According to r2SCAN shifted to the HSE06 gap, Y6WO12 in R-3, No. 148 has a refractive index at long wavelengths of 2.01, an electronic permittivity of 4.03, a refractive index at 589 nm of 2.05, a birefringence at long wavelengths of 0.039, a birefringence at 589 nm of 0.041 and a Abbe number of 32.
According to r²SCAN, Ag2Au3Ge in P21/m, No. 11 has a states at the Fermi level of 0.24 per eV per atom.
According to r²SCAN, Hf5CoSn3 in P63/mcm, No. 193 has a field gradient Vzz (Co) of -2.54 ×10²¹ V/m², a field gradient's asymmetry (Co) of 0.00, a quadrupole coupling size (Co) of 25.8 MHz, a highest NQR line (Co) of 5.53 MHz, a field gradient Vzz (Sn) of -10.9 ×10²¹ V/m² and a field gradient's asymmetry (Sn) of 0.85.
According to HSE, LaCdSi in P63/mmc, No. 194 has a lowest optical phonon at the zone centre (negative if imaginary) of 68.13 cm⁻¹.